Calculated properties

1. Sr7EuAg8(AsO4)8 in Cm, #8: r2SCAN conventional cell volume (112 atoms) 1665 Å³
2. LiBe2P2N5 in Cmc2_1, #36: r2SCAN conventional cell volume 331.2 Å³, number of formula units Z 4, volume per atom 8.280 Å³